First-principles data

Calculations on BiFeO6Sr2 (P21/c) with r2SCAN+U yield a distance to the next valence band of its spin of 0.56 eV.